Simulation summary

At the DFT (r2SCAN) level, Ba2BiSbO6 (R-3) shows a cell volume V (hexagonal axes) of 471.6 Å³, a number of atoms in the cell of 30 and a volume per atom of 15.72 Å³.
At the DFT (r2SCAN) level, GaZr₃N₂ (P6₃/mmc, hexagonal) shows a unit cell volume of 176.5 Å³ and a number of formula units Z of 2.
According to DFT (r2SCAN), ordered Rb₀.₅Cs₀.₅AgAuP (C2, monoclinic) has a unit-cell volume of 515.1 Å³ and a number of atoms in the cell of 16.
According to hybrid DFT (HSE06), BaNa₂GeSSe₃ (Cmc2₁, orthorhombic) has a volume of the conventional unit cell (32 atoms) of 868.4 Å³.
According to DFT-PBE, Ba₂Ir₃PtSn₄ (P4mm, tetragonal) has a cell volume (10 atoms) of 239.4 Å³.
According to MACE-MPA-0 (machine-learned potential), ordered Sc₀.₅Ga₀.₅N (I4₁/amd, tetragonal) has a volume of the unit cell of 170.6 Å³, a number of atoms in the cell of 16 and a volume per atom of 10.66 Å³.
According to hybrid DFT (HSE06), Cu₂HgCl₃I (P1, triclinic) has a volume of the conventional unit cell of 193.5 Å³ and a number of atoms in the cell of 7.
According to DFT (r2SCAN), Sc2Ni2In (Cmmm) has a volume of the unit cell (Z = 2) of 173.6 Å³ and a volume per atom of 17.36 Å³.
At the DFT-PBEsol level, NaBiTe₂ (R3m, rhombohedral) shows a volume of the conventional unit cell (hexagonal axes, Z = 3) of 476.6 Å³.
According to DFT (r2SCAN), NaReN₂ (P6₃/mmc, hexagonal) has a unit-cell volume of 83.44 Å³ and a number of atoms in the cell of 8.
At the DFT (r2SCAN) level, indium monosulfide (InS) (Pnnm, orthorhombic) shows a volume of the unit cell (Z = 4) of 198.6 Å³.
According to hybrid DFT (HSE06), Zr5In (Cmmm) has a volume of the conventional unit cell (Z = 2) of 273.2 Å³ and a volume per atom of 22.77 Å³.
According to r2SCANh, La₁₂AgTa₃O₂₈ (P2/m, monoclinic) has a volume of the unit cell (44 atoms) of 653.4 Å³.
At the DFT (LDA) level, Cd₃Sn₂ZnO₆ (P4mm, tetragonal) shows a volume of the conventional unit cell of 180.5 Å³, a number of formula units Z of 1 and a volume per atom of 15.04 Å³.
At the DFT-PBEsol level, Nb₃Co₈Pt (P3m1, trigonal) shows a cell volume V of 144.0 Å³ and a number of formula units Z of 1.
At the AM05 level, SrCo₂In₂ (I4/mmm, tetragonal) shows a unit cell volume (Z = 2) of 198.7 Å³.
At the PBE+D3(BJ) level, gallium phosphide (GaP) (R-3m, rhombohedral) shows a cell volume (hexagonal axes) of 248.7 Å³ and a number of atoms in the cell of 12.
At the MACE-MPA-0 (machine-learned potential) level, Ba₃Gd₂Se₆ (I4/mmm, tetragonal) shows a unit-cell volume (Z = 2) of 780.6 Å³.
According to DFT (r2SCAN), CaInBr₃ (Cmcm, orthorhombic) has a volume of the conventional unit cell (20 atoms) of 656.4 Å³.
At the DFT (r2SCAN) level, LuC (Pm-3m, cubic) shows a volume of the conventional unit cell of 110.2 Å³ and a number of formula units Z of 3.
According to r2SCAN+D4, MgCd₃S₄ (P-43m, cubic) has a unit cell volume of 195.2 Å³ and a number of formula units Z of 1.
At the r2SCAN+U level, manganese(III) fluoride (MnF₃) (C2/c, monoclinic) shows a volume of the conventional unit cell of 202.4 Å³ and a number of formula units Z of 4.
According to MACE-MPA-0 (machine-learned potential), YPt₂Au₃ (Imm2, orthorhombic) has a volume of the conventional unit cell of 226.9 Å³ and a number of atoms in the cell of 12.
At the DFT-PBEsol level, AgAlSiTe₂Se₂ (P1, triclinic) shows a cell volume V of 572.1 Å³ and a number of atoms in the cell of 21.
According to PBEsol+SOC, SiGe₃ (P-4m2, tetragonal) has a volume of the conventional unit cell of 89.12 Å³ and a number of formula units Z of 1.
According to MS2, LiZrRhSi (F-43m, cubic) has a unit cell volume (16 atoms) of 233.1 Å³.
According to PBE+D3(BJ), ordered AlP₀.₂₅As₀.₂₅Sb₀.₅ (Cm, monoclinic) has a cell volume V of 401.1 Å³, a number of atoms in the cell of 16 and a volume per atom of 25.07 Å³.
According to r2SCAN+rVV10, rh-indium oxide has a unit cell volume (hexagonal axes) of 379.2 Å³ and a number of formula units Z of 6.
At the DFT (r2SCAN) level, AgN₃O₄ (Pbca, orthorhombic) shows a cell volume V of 787.2 Å³ and a number of formula units Z of 8.
At the DFT (r2SCAN) level, Sr₃GaN₃ (P6₃/m, hexagonal) shows a unit-cell volume of 268.4 Å³ and a number of formula units Z of 2.
At the r2SCAN+rVV10 level, Cs6Dy21S34Cl (C2/m) shows a unit-cell volume (Z = 2) of 3385 Å³.
According to DFT (r2SCAN), K₂RuTaO₆ (Fm-3m, cubic) has a volume of the conventional unit cell (40 atoms) of 487.6 Å³.